First-principles data

BAs, doped with 10^19 cm⁻³ Be, grown at 900 °C with anion share 0 / HSE (25% exact exchange, 33% in cubic BN) defect energies in mass action (remark: in holes, at the solubility limit) / log₁₀(doping limit/cm⁻³): 19.08
ZnTe (dopant: P, doping density: 10^16.9/cm³, growth: 1000 °C at anion share 0.3) / VASP (PBEsol with hybrid band edges) (remark: in holes, at the solubility limit) / log₁₀(doping limit/cm⁻³): 19.30
WS$_{2}$ (dopant: Ta, doping density: 10^18.7/cm³, growth: 700 °C at anion share 0.1) / HSE06 defect energies with mass action (remark: in holes, at the solubility limit) / log₁₀(doping limit/cm⁻³): 20.19
germanium–silicon with 50% silicon content, grown at 720 °C and doped with gallium to 10^19.6 atoms/cm³ / VASP (PBEsol with hybrid band edges) (remark: in holes, at the solubility limit) / log₁₀(doping limit/cm⁻³): 19.92
Si with 35% Ge, doped with 10^20 cm⁻³ Ga, grown at 700 °C / HSE (25% exact exchange in Si, 33% in Ge) defect energies with mass action (remark: in holes, at the solubility limit) / log₁₀(doping limit/cm⁻³): 19.66
GaSe, doped with 10^18.1 cm⁻³ Cd, grown at 700 °C with anion share 1 / HSE06 defect energies in mass action (remark: in holes, at the solubility limit) / log₁₀(doping limit/cm⁻³): 15.49
tantalum-doped MoS$_{2}$ with a dopant concentration of 10^20.7 cm⁻³, annealed at 600 °C after growth at 600 °C, an anion share of 1 and a hydrogen partial pressure of 10^−4 bar / VASP (PBEsol with hybrid band edges) (remark: hydrogen from H2 or its compound with the anion, whichever gives it the lower chemical potential; in holes, at the solubility limit) / log₁₀(doping limit/cm⁻³): 18.64
4H-SiC, doped with 10^18.65 cm⁻³ Al, grown at 1700 °C with anion share 1 / VASP (PBEsol with hybrid band edges) (remark: in holes, at the solubility limit) / log₁₀(doping limit/cm⁻³): 17.19
MgTe, doped with 10^19.9 cm⁻³ As, grown at 1000 °C with anion share 0.3 / VASP (PBEsol) (remark: in holes, at the solubility limit) / log₁₀(doping limit/cm⁻³): 17.27
CuInSe$_{2}$ with 10^17.2 zinc dopant atoms per cubic centimetre, synthesized at 850 °C with the anion share set to 1 and the copper share to 1 / VASP (PBEsol with hybrid band edges) (remark: in holes, at the solubility limit) / log₁₀(doping limit/cm⁻³): 15.11
ZnTe with dopant densities of 10^18.62 cm⁻³ for As and 10^18.5 cm⁻³ for Al after growth at 1000 °C with anion share 0.66 / our DFT code (r2SCAN) (remark: in holes, at the solubility limit) / log₁₀(doping limit/cm⁻³): 20.04
beryllium-doped InAs containing 47 mol% GaAs, with a dopant concentration of 10^16.6 cm⁻³, grown at 850 °C and anion share 1 / our DFT code (r2SCAN) (remark: in holes, at the solubility limit) / log₁₀(doping limit/cm⁻³): 19.60
SnSe (dopant: Na, doping density: 10^19.45/cm³, growth: 475 °C at anion share 1) / VASP (PBEsol with hybrid band edges) (remark: in holes, at the solubility limit) / log₁₀(doping limit/cm⁻³): 19.99
ZnTe with 20% CdTe, doped with 10^17 cm⁻³ Li, grown at 950 °C with anion share 1 / VASP (PBEsol with hybrid band edges) (remark: in holes, at the solubility limit) / log₁₀(doping limit/cm⁻³): 18.53